DFT results

| crystal | space group | functional | result |
|---|---|---|---|
| Cd2SeTe | No. 160 | Stillinger-Weber (force field) | conventional cell volume (hexagonal axes) 737.5 Å³; number of formula units Z 6 |
| Fe-Pd-Au compound Fe2Pd5Au2 | No. 12 | r2SCAN | volume of the unit cell (Z = 2) 271.3 Å³ |
| Ti3Ga | Pm-3m | PBEsol | unit cell volume 62.45 Å³; number of atoms in the cell 4 |
| F3OTa | No. 63 | r²SCAN+rVV10 | cell volume 255.6 Å³; number of atoms in the cell 20; volume per atom 12.78 Å³ |
| NaLiCa2Cl6 | R3 | r²SCAN+rVV10 | unit-cell volume (hexagonal axes) 727.8 Å³; number of formula units Z 3; volume per atom 24.26 Å³ |
| Be-Li-Zn-Al compound Be2LiZnAl2 | No. 6 | PBE | cell volume (12 atoms) 177.8 Å³ |
| Cs2InAlH6 (cesium indium aluminum hydride) | No. 225 | r2SCAN | unit-cell volume 678.4 Å³; number of formula units Z 4 |
| Sr3P2 (strontium phosphide) | No. 164 | r2SCAN | cell volume 157.9 Å³; number of formula units Z 1 |